Simulation summary

Crystal; Symmetry; System; Method; Result
YCuO2; P63/mmc; -; r2SCAN+U; "average surface energy γ_avg of the Wulff particle 1.02 J/m^2; flatness of the Wulff polyhedron 1; elongation of the equilibrium morphology 1.67; formation energy of a 5 nm nanoparticle -2.539 eV atom⁻¹"
stannite-type Cu2HgSnSe4; -; face: (0 0 1); DFT-r2SCAN; "average surface energy γ_avg of the Wulff particle 0.35 J/m^2; Wulff area ratio A_{hkl}/A_total for the dominant form 40 %; flatness of the Wulff polyhedron 1.29; elongation of the equilibrium morphology 1; sphericity of the Wulff shape 0.93; formation energy of a 5 nm nanoparticle -0.264 eV atom⁻¹"
tetragonal ZrTaN; #129; -; DFT-PBEsol; "average surface energy γ_avg of the Wulff particle 2.20 J/m^2; Wulff area ratio A_{hkl}/A_total for the dominant form 38 %; flatness of the Wulff polyhedron 1.097; elongation of the equilibrium morphology 1; sphericity of the Wulff shape 0.87; formation energy of a 5 nm nanoparticle -0.992 eV atom⁻¹"
Na2Si2O5; Pbam; -; DFT-r2SCAN; "average surface energy γ_avg of the Wulff particle 0.74 J/m^2; Wulff area ratio A_{hkl}/A_total for the dominant form 34 %; flatness of the Wulff polyhedron 1.03; elongation of the equilibrium morphology 1.27; sphericity of the Wulff shape 0.89; formation energy of a 5 nm nanoparticle -2.542 eV atom⁻¹"